Measured properties

## Mo
Lab-measured results
Sommerfeld coefficient: 1.83 mJ/(mol K²)

## Ti
Lab-measured results
Sommerfeld coefficient: 3.41 mJ/(mol K²)

## Cu
Lab-measured results
Sommerfeld coefficient: 0.69 mJ/(mol K²)

## Nb0.85Mo0.15 (bcc)
Lab-measured results
Sommerfeld coefficient: 6.3 mJ/(mol K²)